According to r2SCAN meta-GGA, rhombohedral Ni3C has a reflectivity at 450 nm of 43 %, a reflectivity at 550 nm of 48 %, a reflectivity at 633 nm of 54 % and a reflectivity at 650 nm of 56 %.

At the r²SCAN+rVV10 level, NbSn2S6 in C2/m, monoclinic shows a formation energy per atom of -0.8 eV/atom.

According to r²SCAN+U+rVV10, Mn(NH3)2I2 in C2/m has a magnon band width of 2.5 meV.

At the r²SCAN+rVV10 level, C4H6CuO6 in P21/c shows an rms vibrational amplitude of copper along a single axis at T = 0 K of 0.049 Å, an rms vibrational amplitude of hydrogen along a single axis at T = 0 K of 0.136 Å, an rms vibrational amplitude of carbon along a single axis at T = 0 K of 0.064 Å and an rms vibrational amplitude of oxygen along a single axis at T = 0 K of 0.067 Å.

According to r2SCAN meta-GGA, Mn2PN3 in Cmc21 has a cell volume per atom of 11 Å³ per atom.

At the r²SCAN+D3(BJ)-ATM level, Hf5C4O in R-3m shows a formation energy per atom of -1.5 eV/atom.

According to r2SCAN meta-GGA, WCoNi2 in I-4m2, tetragonal has a ⟨ε_2^inter⟩ (800–2500 nm) of 37.

According to PET-OMat, harmonic, on a structure that the potential relaxed and DFT didn't, ZrV2O5 in Cmcm, orthorhombic has a lowest Γ-point optical phonon frequency from a machine-learned potential (negative if imaginary) of 109 cm⁻¹, a highest Γ-point phonon frequency without LO-TO splitting (machine-learning potential) of 704 cm⁻¹, a phonon ω_min over cell-doubling q (ML potential, < 0 if imaginary) of 62 cm⁻¹, a largest imaginary phonon frequency from a machine-learning potential (given as negative, 0 if none) of 0 cm⁻¹, an upper limit of the phonon spectrum predicted by an ML potential of 759 cm⁻¹ and a mean phonon frequency ⟨ω⟩ (MLIP) of 355 cm⁻¹.

According to r²SCAN+rVV10, Mo2Ni3P in R-3m, rhombohedral (partner: Zn(0001)) has a work of adhesion to Zn(0001) (r2SCAN+rVV10) of 3.37 J/m².

At the r2SCAN meta-GGA level, BaSr2Ca (111) in Fm-3m, cubic (Sr-terminated, with Ca beneath and, on the other side, Ba-terminated, with Sr beneath) shows an average surface energy of 0.46 J/m² and an average isotropic surface stress (positive = tensile) of 0.3 N/m.

According to r²SCAN+rVV10, Ag2WSe4 in I-42m, tetragonal has a m* of holes parallel to the (001) plane of 0.75 mₑ and a m_h* (∥ c) of 22 mₑ.

According to r²SCAN+U, TlZnMoF6 in Imma, orthorhombic has a net magnetic moment μ of 0.0 μB/atom.